[r²SCAN+rVV10] C16H13N3S2 (P21): volume of the conventional unit cell = 683.4 Å³, number of formula units Z = 2, volume per atom = 10.05 Å³
[PET-OMat-S (machine-learned potential)] TiPt2Ni (I4/mmm): volume of the conventional unit cell = 114.0 Å³, number of formula units Z = 2
[MACE-MPA-0 (machine-learned potential)] Cu2 Li1 P2 (#139): volume of the conventional unit cell = 145.6 Å³, number of atoms in the cell = 10
[revPBE] NdPO4 (P21/c): volume of the conventional unit cell = 311.3 Å³, number of atoms in the cell = 24
[PBEsol+D3] Ba1 Ga1 H5 (#216): volume of the conventional unit cell (28 atoms) = 312.7 Å³, volume per atom = 11.17 Å³
[r2SCAN] HfZrN (P2/m): volume of the conventional unit cell = 95.65 Å³, number of formula units Z = 2
[r2SCAN] Al1 Si1 Y1 (#187): volume of the conventional unit cell (3 atoms) = 60.24 Å³, volume per atom = 20.08 Å³
[r²SCAN+rVV10] Al3 Lu1 Sb1 Se5 (#162): volume of the conventional unit cell (20 atoms) = 534.4 Å³
[r2SCAN] Li2 Mn3 Ni1 O8 (#166): volume of the conventional unit cell (hexagonal axes, 42 atoms) = 405.7 Å³
[r2SCAN] MgCdZn2O4 (I-4m2): volume of the conventional unit cell = 169.6 Å³, number of formula units Z = 2
[r2SCAN] Al4 Au1 Ba3 (#59): volume of the conventional unit cell = 509.8 Å³, number of formula units Z = 2
[PBEsol] Ru1 Ta5 (#65): volume of the conventional unit cell (12 atoms) = 201.6 Å³
[r2SCAN] Hf1 Pt6 Sn1 (#166): volume of the conventional unit cell (hexagonal axes) = 778.1 Å³, number of atoms in the cell = 48
[PBE+D3(BJ)] Ca2 Hg3 Si1 (#166): volume of the conventional unit cell (hexagonal axes, Z = 3) = 417.5 Å³
[LDA] Cu3Au-type TaIr₃: volume of the conventional unit cell = 57.35 Å³, number of formula units Z = 1
[r2SCAN] B8 Ta3 V1 (#191): volume of the conventional unit cell = 105.4 Å³, number of atoms in the cell = 12